| crystal | space group | theory | result |
|---|---|---|---|
| cubic Al2NiPt | Fm-3m, No. 225 | PET-OMAD-S (machine-learned potential) | lowest ω_opt(Γ) (< 0 if imaginary) 120.5 1/cm; αV/3 (300 K) 13.05 ppm/°C; heat-capacity-weighted average of the mode Grüneisen parameters at 300 K 2.338; constant-pressure heat capacity (Cp) at 300 K 93.60 J/(mol K); entropy (298.15 K) 126.32 J/(mol K) |
| triclinic Nb4CsO10 | P-1, No. 2 | r2SCAN, harmonic, at constant volume | lattice specific heat at 298 K in the harmonic approximation (r2SCAN) 291 J/(mol K) |
| Sc3Al4Si2 | P-62m | r2SCAN | ΔE_hull 86 meV atom⁻¹; cohesive energy Ec 4.51 eV per atom; D(EF) 0.52 per eV per atom; bare linear specific-heat coefficient γb 11.07 mJ/(mol K²); D_calc 3.15 g cm⁻³ |
| Sc3Pd2Zn | P4/mmm | PBEsol+DMFT | Sommerfeld coefficient γ 9.336 mJ/(mol K²) |
| monoclinic Al2GaInO6 | C2/c, No. 15 | r2SCAN, harmonic, at constant volume | lattice specific heat at 298 K in the harmonic approximation (r2SCAN) 174 J/(mol K) |
| triclinic Ag2Mg13 | P-1, No. 2 | r2SCAN | ΔE_hull 36 meV atom⁻¹; cohesive energy Ec 1.90 eV per atom; D(EF) 0.34 per eV per atom; bare linear specific-heat coefficient γb 11.9 mJ/(mol K²); D_calc 2.77 g cm⁻³ |
| rhombohedral SrLi4P2 | R-3m, No. 166 | r2SCAN | Cv(50 K) 23.1 J/(mol K); Cv(100 K) 68.6 J/(mol K); Cv(200 K) 126.0 J/(mol K); Cv(298 K) 149.1 J/(mol K); Cv(600 K) 167.3 J/(mol K); Cv(1000 K) 172.2 J/(mol K) |
| trigonal Cu2NpLiP2 | P-3m1, No. 164 | r2SCAN | ΔE_hull 0.0 meV atom⁻¹; cohesive energy Ec 4.25 eV per atom; D(EF) 0.10 per eV per atom; bare linear specific-heat coefficient γb 1.38 mJ/(mol K²); D_calc 7.85 g cm⁻³; formation energy with SOC -0.805 eV per atom |